Simulation summary

According to r2SCAN+rVV10, TlSmSiSe4 [P21/m, monoclinic] has a CBM effective mass of 0.70 m_e.
At the r2SCAN+U level, PuOF2 [C2/c, monoclinic] shows an energy above the convex hull of 93 meV per atom and a ρ_calc of 7.62 g cm⁻³.
At the r²SCAN level, Zr2V3Co [R-3m, rhombohedral] shows a ħω_p (intraband, unscreened) of 2.78 eV, a minimum unscreened plasma energy over polarizations of 2.68 eV, a lowest volume plasmon energy E_p of 9.57 eV, a −ε′/ε″ (633 nm) of 0.25, a solar absorptance at zero transmittance of 36 % and a luminous transmittance of a 10 nm thick film of 18 %.
According to r2SCAN+rVV10 with HSE06 band edges, a V_{Te} center in Zn3BeTe4 [P-43m, cubic] (remark: further charges may be stable) has a zero-phonon line for hole capture in charge state -2 of 1.42 eV, an E_rel (h⁺ capture at q = -2) of 0.45 eV, an emission peak energy for radiative hole capture in charge state -2 of 0.97 eV and a PL FWHM (300 K, hole capture, initial charge -2) of 0.37 eV.
According to r2SCAN + spin-orbit coupling, electrons in Ca3Ir(CN)3 [P63/m, hexagonal] (remark: The undoped crystal's own electrons and holes change the coefficient by 10 μV/K or more up to 10¹⁸ per cm³ at 900 K, and the second set's often at heavier doping and lower temperature too. Those values hang on the gap, and on giving electrons and holes the same relaxation time. r2SCAN usually makes a gap too narrow. HSE06 gives these bands a gap of 1.43 eV) has a thermoelectric power at 300 K and a carrier density of 1e+18 cm⁻³ of -462 μV K⁻¹, a thermoelectric power at 300 K and a carrier density of 1e+19 cm⁻³ of -267 μV K⁻¹, a thermoelectric power at 300 K and a carrier density of 1e+20 cm⁻³ of -102 μV K⁻¹ and a thermoelectric power at 300 K and a carrier density of 1e+21 cm⁻³ of -25 μV K⁻¹.
At the r²SCAN level, Mn5Fe [C2/m, monoclinic] shows a modulus of elasticity in shear of 54.5 GPa, a Young's modulus E of 136 GPa, a transverse contraction ratio of 0.25, a ρ_calc of 6.82 g cm⁻³, a bulk modulus of 88.1 GPa and a Ranganathan–Ostoja-Starzewski anisotropy index of 3.4.
At the r²SCAN level, Na2ScCrS4 [P2/m, monoclinic] shows a largest local spin moment inside an integration sphere of 2.82 Bohr magnetons.
According to r²SCAN, YPd4Ga2Al [R-3m, rhombohedral] has a principal EFG component V_zz at the Y site of -2.33 ×10²¹ V/m², a η_Q(Y) of 0.00, a principal EFG component V_zz at the Ga site of 6.60 ×10²¹ V/m², a η_Q(Ga) of 0.00, a magnitude of the Ga quadrupole coupling constant of 27.3 MHz and a highest ν_NQR(Ga) of 13.6 MHz.